With r2SCAN+rVV10, we obtain for CaGaAlSe$_4$ in P4/nbm, #125 (at a temperature of 300 K) an a-axis phonon thermal conductivity κ$_{ph}$ of 1.8 W m⁻¹ K⁻¹, a lattice thermal conductivity along the b axis of 1.8 W m⁻¹ K⁻¹ and a κ$_L$ along c of 3.9 W m⁻¹ K⁻¹.
Calculations on a neutral Pd vacancy in D024 TiPd$_3$ in P6$_3$/mmc, #194 (Wyckoff site 6g, x = 0.5, y = 0, z = 0, palladium-rich environment) with r2SCAN yield an E$_{form}$ of 2.04 eV.
Calculations on Nb$_4$Sn$_3$ in I4/mmm, #139 with r2SCAN yield a shear modulus G of 72 GPa and a Young's modulus E of 186 GPa.
With HSE06, we obtain for LaYPt$_4$Ni$_6$ in Immm, #71 (collinear AFM, moments changing sign from one (010) plane to the next) a calculated VBM–CBM gap of 0.00 eV.